| crystal | symmetry | theory | remark | heat of formation [eV/atom] |
|---|---|---|---|---|
| Ag3CsSe2 | P-3m1 | PET-MAD-S 1.6 (machine-learned potential) | doubtful: it relaxed to a cell whose proportions differ from the given one's by over 8% | -0.52 |
| Au3Ni2PdSn6 | P-3m1 | HSE06 | doubtful: it includes the strain energy of another functional's geometry | -0.29 |